Simulation summary

Q: What does r2SCAN give for Y2CuZn16 [R3m]?
A: The E_hull is 13 meV/atom, the crystal binding energy relative to isolated atoms is 2.15 eV atom⁻¹, the total DOS at the Fermi energy is 0.26 per eV per atom, the unrenormalised electronic heat capacity coefficient is 11.8 mJ/(mol K²) and the crystal density is 7.35 g/cm^3.

Q: What does r²SCAN+U give for Ba5Ho8Mn4O21 [I4/m]?
A: The heat capacity at 50 K and constant volume is 175 J/(mol K), the heat capacity at 100 K and constant volume is 410 J/(mol K), the heat capacity at 200 K and constant volume is 684 J/(mol K), the heat capacity at 298 K and constant volume is 802 J/(mol K), the heat capacity at 600 K and constant volume is 904 J/(mol K) and the heat capacity at 1000 K and constant volume is 931 J/(mol K).